At the HSE06+D3(BJ) level, C6HBr2N3O6 (C2, #5) (at 3 GPa) shows a minimum optical phonon frequency ω_min at the Γ point (imaginary modes negative) of 48.64 cm-1.